{"compound": "BiAlIrO₆", "space_group": "P3̄1c", "system": "(101̄2) facet, 2 O termination above 2 O and AlIr", "method": "DFT (r2SCAN)", "moment within spheres of topmost atoms (Ir) [μB]": 0.21}
{"compound": "LiY₂FeO₆", "space_group": "R3̄", "method": "r²SCAN+U", "hole mass (in the ab plane) [m_e]": 2.7, "hole mass (along c) [m_e]": 0.69}